| crystal | space group | method | energy separation between the two highest valence bands [eV] |
|---|---|---|---|
| AuK<sub>5</sub>O<sub>2</sub>I<sub>2</sub> | Pbam | r2SCAN+rVV10 | 0.00 |
| KAuTe3 | C2/c | r2SCAN+rVV10 | 0.44 |
| BiNdRb<sub>2</sub>S<sub>4</sub> | P2/m | r2SCAN+rVV10 | 0.51 |
| InScTeO<sub>6</sub> | P312 | r²SCAN | 0.00 |
| CuYTeS | R-3m | r²SCAN | 0.00 |
| Be<sub>2</sub>Er<sub>2</sub>GeO<sub>7</sub> | P-42<sub>1</sub>m | r²SCAN | 0.00 |
| BaGeTe3 | C2/m | r2SCAN+rVV10 | 0.25 |
| Y<sub>2</sub>PrTl<sub>3</sub>Te<sub>6</sub> | C2/m | r2SCAN+rVV10 | 0.91 |
| CuKF<sub>6</sub> | R-3m | r²SCAN | 0.00 |
| Au<sub>2</sub>SrF<sub>8</sub> | Pnnm | r²SCAN | 0.00 |
| In3AlF6 | Fm-3m | r²SCAN | 1.52 |
| Dy<sub>2</sub>LaRb<sub>3</sub>Te<sub>6</sub> | C2/m | r2SCAN+rVV10 | 0.00 |
| CaHgCdF6 | P42nm | r²SCAN | 0.00 |
| SrAg<sub>2</sub>Rb<sub>2</sub>Cl<sub>6</sub> | C2/m | r2SCAN+rVV10 | 0.08 |
| K2CuP | Cmcm | r2SCAN+rVV10 | 0.22 |
| TaCeLaN<sub>4</sub> | Cmcm | r²SCAN | 0.02 |
| MgSrBaAsP | Cmc2<sub>1</sub> | r2SCAN+rVV10 | 0.04 |
| Ra2SrSc2O6 | I4/mmm | r²SCAN | 0.12 |
| Cs2Tl2MgBr6 | C2/m | r2SCAN+rVV10 | 0.33 |
| sodium heptafluoroniobate | C2/c | r²SCAN | 0.00 |
| Zn<sub>3</sub>CaBa<sub>2</sub>F<sub>12</sub> | R-3m | r²SCAN | 0.36 |
| RhCa<sub>2</sub>SbO<sub>6</sub> | P2<sub>1</sub>/c | r²SCAN | 0.00 |
| potassium uranate | Pbam | r²SCAN | 0.00 |
| CsScP2Se3S4 | C2 | r2SCAN+rVV10 | 0.06 |
| zinc tellurite | Pbca | r²SCAN | 0.00 |
| LiTlF4 | I41/a | r²SCAN | 0.00 |
| CuLuPbS<sub>3</sub> | Cmcm | r²SCAN | 0.00 |
| Li4Be3(AsO4)3Cl | P-43n | r²SCAN | 0.00 |
| VSbF<sub>10</sub> | P-1 | r2SCAN+rVV10 | 0.00 |
| TiCaSeO<sub>6</sub> | P-31c | r²SCAN | 0.00 |
| Na<sub>2</sub>BiCO<sub>7</sub>P | P2<sub>1</sub>/m | r²SCAN | 0.00 |
| Zr<sub>2</sub>N<sub>2</sub>Te | Immm | r²SCAN | 2.04 |